According to HSE, diffusion of C-site Sb via C vacancies in diamond-cubic C (q = -1) (remark: r2SCAN's barrier changed by -0.91 eV from the smaller supercell to the larger, so it may not be converged in the cell's size; r2SCAN's value in the smaller cell, where this and the later corrections are taken, differs from the larger cell's by 0.60 eV; this method missed its lab check) has a 3D migration barrier of 10.3 eV.